First-principles data

formula	space group	case	method	remark	result
zinc-blende GaAs	F-43m	In on Ga's site next to a vacancy of As	r2SCAN meta-GGA	-	metastable transition level above valence band (+1/0) 0.55 eV; metastable transition level above valence band (0/-1) 0.67 eV
monoclinic CuAsF5	No. 15	2D form, 1 layer	HLE16	not the ground state	largest spin moment on one atom 0.621 μB